We ran GFN1-xTB (tight binding) on Ga5P4As [I-4m2, no. 119] and found that its volume of the conventional unit cell is 455.4 Å³ and its number of formula units Z is 2.
We ran HSEsol on YBaLiAs2 [I-4m2, no. 119] and found that its volume of the conventional unit cell (10 atoms) is 268.0 Å³.
When Pt3Sr2O8 [R-3m, no. 166] is calculated with PBE, the volume of the conventional unit cell (hexagonal axes) is 572.5 Å³, the number of atoms in the cell is 39 and the volume per atom is 14.68 Å³.
We ran HSE12 on Al2Pt2Ba [I4/mmm, no. 139] and found that its volume of the conventional unit cell (Z = 2) is 218.3 Å³ and its volume per atom is 21.83 Å³.
When vanadium tetrafluoride (VF4) [Ima2, no. 46] is calculated with r²SCAN+U, the volume of the conventional unit cell (Z = 8) is 717.2 Å³.
When CoCsO2 [Fdd2, no. 43] is calculated with r²SCAN+U, the volume of the conventional unit cell is 573.8 Å³ and the number of atoms in the cell is 32.
When calcium metagermanate (CaGeO3) [R-3c, no. 167] is calculated with PBE, the volume of the conventional unit cell (hexagonal axes, 30 atoms) is 446.9 Å³ and the volume per atom is 14.90 Å³.
When Mo2Na3Br9 [P1, no. 1] is calculated with r²SCAN+rVV10, the volume of the conventional unit cell is 393.1 Å³ and the number of formula units Z is 1.
We ran PBEsol on Cd2ZnF6 [P-3m1] and found that its volume of the conventional unit cell (9 atoms) is 109.6 Å³.
We ran WC on SiGe [P4322] and found that its volume of the conventional unit cell is 174.1 Å³ and its number of atoms in the cell is 8.
We ran r2SCAN on r-boron nitride [R3m, no. 160] and found that its volume of the conventional unit cell (hexagonal axes) is 55.80 Å³ and its number of atoms in the cell is 6.
When MnNi27O28 [C2/m, no. 12] is calculated with r²SCAN+U, the volume of the conventional unit cell (112 atoms) is 1032 Å³.
We ran LAK on CuRu2Hf [P4/mmm, no. 123] and found that its volume of the conventional unit cell is 60.91 Å³, its number of formula units Z is 1 and its volume per atom is 15.23 Å³.
We ran PET-OMat-S (machine-learned potential) on Ti4Ni3Cu [Pmmm] and found that its volume of the conventional unit cell is 110.3 Å³, its number of atoms in the cell is 8 and its volume per atom is 13.79 Å³.
We ran r²SCAN+rVV10 on Ge8H24N6NiO4 [P-1, no. 2] and found that its volume of the conventional unit cell (Z = 1) is 510.1 Å³.
We ran PBEsol on Ba4As2Se [Fd-3m, no. 227] and found that its volume of the conventional unit cell (56 atoms) is 2475 Å³ and its volume per atom is 44.20 Å³.
When Ga3YCe [Cmcm, no. 63] is calculated with r2SCAN, the volume of the conventional unit cell is 466.6 Å³ and the number of atoms in the cell is 20.
We ran PBE on IrPtGeSi [Pm] and found that its volume of the conventional unit cell (8 atoms) is 125.0 Å³.
When C12H2Cl2N8O14 [P21/c] is calculated with r²SCAN+rVV10, the volume of the conventional unit cell (Z = 2) is 906.7 Å³.
We ran r²SCAN+SOC on In3AsSb2 [P3m1, no. 156] and found that its volume of the conventional unit cell (Z = 1) is 197.6 Å³.
When NbWRuNi5 [Pmm2] is calculated with PBEsol, the volume of the conventional unit cell is 97.35 Å³ and the number of formula units Z is 1.
When Ru2VTiSi4 [P4/mmm, no. 123] is calculated with PET-OMat-S (machine-learned potential), the volume of the conventional unit cell (8 atoms) is 106.0 Å³ and the volume per atom is 13.25 Å³.
We ran r²SCAN+rVV10 on Ho5PbTe5 [C2/m, no. 12] and found that its volume of the conventional unit cell is 680.5 Å³ and its number of formula units Z is 2.
We ran r2SCAN on ZnCuCa4 [P4/mmm, no. 123] and found that its volume of the conventional unit cell (Z = 1) is 176.1 Å³.
We ran LDA on rubidium hexafluorotungstate(V) (RbWF6) [R-3, no. 148] and found that its volume of the conventional unit cell (hexagonal axes, Z = 3) is 336.9 Å³.
When SnBaAg2Se4 [I222, no. 23] is calculated with r2SCAN, the volume of the conventional unit cell (16 atoms) is 457.9 Å³.
When Ni2CoFe [P4/mmm, no. 123] is calculated with r2SCAN, the volume of the conventional unit cell (Z = 1) is 43.64 Å³.
When Zn4CdMg3Te8 [Pm, no. 6] is calculated with MACE-MPA-0 (machine-learned potential), the volume of the conventional unit cell is 520.8 Å³ and the number of formula units Z is 1.
We ran r2SCAN on ZnAgCsSe2 [Cmme, no. 67] and found that its volume of the conventional unit cell is 588.9 Å³ and its number of formula units Z is 4.
When Fe2Ga2Te5 [P-3m1] is calculated with BEEF-vdW (remark: not the ground state; doubtful: the cell isn't fully relaxed), the volume of the conventional unit cell is 254.7 Å³ and the number of atoms in the cell is 9.
We ran rev-vdW-DF2 on GaInS2 [I4/mcm, no. 140] and found that its volume of the conventional unit cell is 370.9 Å³ and its number of formula units Z is 4.
When PZT 50/50 (Pb2ZrTiO6) [Imm2, no. 44] is calculated with r2SCAN, the volume of the conventional unit cell (20 atoms) is 270.7 Å³ and the volume per atom is 13.53 Å³.